Simulation summary

[r²SCAN] AlInScY [F-43m, no. 216]: cell volume = 366.4 Å³, number of atoms in the cell = 16